Computed values

We ran DFT (PBE) on Co3Si2Y in Imma and found that its total magnetic moment per atom is 0.0 μB/atom.
We ran r2SCAN meta-GGA on GaSr2Zn4 in P21/m and found that its mean atomic volume is 22 Å³ per atom.
We ran r2SCAN meta-GGA on Ge2Rh5Y2Zn in P4/mbm and found that its electric field gradient Vzz at Ge is -2.60 ×10²¹ V/m², its Ge quadrupolar asymmetry parameter ηQ is 0.19, its magnitude of the Ge quadrupole coupling constant is 12.3 MHz and its max. NQR freq. (Ge) is 2.05 MHz.
We ran r2SCAN+rVV10 on Cl6Cu2K2Pd in C2/m and found that its conduction-band effective mass along b is 1.1 m_e and its conduction-band effective mass along c is 2.7 m_e.
We ran r2SCAN meta-GGA on AlB2-type MgB2 in P6/mmm and found that its mean on-site force constant Φii of Mg is 120 N/m and its mean on-site force constant Φii of B is 235 N/m.
When electrons in As4Hf2NiPd3Zr in Pm is calculated with HSE06+SOC, the Seebeck coefficient S at T = 600 K and doping concentration 1e+18 cm⁻³ is 1 μV K⁻¹, the Seebeck coefficient S at T = 600 K and doping concentration 1e+19 cm⁻³ is 0 μV K⁻¹, the Seebeck coefficient S at T = 600 K and doping concentration 1e+20 cm⁻³ is -6 μV K⁻¹ and the Seebeck coefficient S at T = 600 K and doping concentration 1e+21 cm⁻³ is -38 μV K⁻¹.
When Ti4WZn3 in P4/mmm is calculated with r2SCAN meta-GGA, the d(log moment)/d(log volume) is 2.49 and the bulk modulus under hydrostatic loading is 130 GPa.
We ran r2SCAN+rVV10 on amorphous Ta2O5-Bi2O3-TiO2-BaO (molar ratio 47.2:15.4:26:11.4) (remark: a learned potential made the glass) and found that its harmonic phonon specific heat at 500 K is 0.353 kJ/(kg K) and its harmonic phonon specific heat at 600 K is 0.365 kJ/(kg K).
We ran r2SCAN+rVV10 on C16H8Cl2Cu2N4O2 in P-1 and found that its band gap pressure coefficient is 50.0 meV/GPa, its computed change in band gap per unit volumetric strain is -1.02 eV, its computed change in the smallest direct energy gap per unit volumetric strain is -0.10 eV and its bulk modulus under hydrostatic loading is 20.4 GPa.
When a FeGe2Mn(100) slab in P21 is calculated with r2SCAN meta-GGA, the surface energy per unit area is 1.1 J/m².
When PdRuScZn in Pmmm is calculated with r2SCAN meta-GGA, the mean atomic volume is 15 Å³ per atom.
We ran r2SCAN+rVV10 on Bi(0001) on WO3(001) (monoclinic tungsten trioxide structure) (remark: this method failed a lab check: a work of adhesion's change between two substrates) and found that its interfacial work of separation is 0.47 J/m², its W_adh (upper limit 2 × metal surface energy) is 0.47 J/m² and its angle of contact is 59 degrees.